Simulation summary

crystal & space group & functional & cell volume per atom [Å3/atom] \\
\hline
YWO4Br & C2/m & DFT (r2SCAN) & 17.9 \\